Calculated properties

crystal  symmetry  system  theory  remark  result
Ti5Ge  Cmmm  on the lattice of Ti5Sn  PET-OMAD-S (machine-learned potential)  doubtful: it relaxed to a cell whose proportions differ from the given one's by over 8%  lowest optical phonon at the zone centre (negative if imaginary) 127.3 cm⁻¹
cubic Al₂B₆Ni₂₁  Fm-3m, No. 225  -  DFT-r2SCAN  -  shear modulus 98.5 GPa; Young's modulus 260 GPa; Poisson ratio 0.32; density 8.08 g/cm³; hydrostatic bulk modulus 242 GPa; universal anisotropy index 0.02
laurionite-type HIOSr  -  -  HSE12+SOC  -  calculated band gap 4.99 eV
monoclinic BrOPa  C2/m, No. 12  -  DFT-HSE06  -  calculated least direct gap 1.06 eV